Tl2HgZnCl6 (C2/m) was studied in r²SCAN+rVV10 shifted to the HSE06 gap, where its refractive index extrapolated to infinite wavelength equals 2.04, its electronic contribution to the dielectric constant equals 4.16, its RI at 589 nm equals 2.11, its long-wavelength birefringence equals 0.079, its Δn(589 nm) equals 0.090 and its Abbe value equals 20. Ru2SiGe (P21) was studied in MS0 (remark: doubtful: it includes the strain energy of another functional's geometry), where its formation enthalpy equals -0.45 eV/atom. Cs3Tl2InO6 (C2/m) was studied in GGA-PBEsol, where its volume equals 17.5 Å³/atom. Within HSE06, CdAl2O4 (Pnma) is found to have a calculated bandgap energy of 4.43 eV.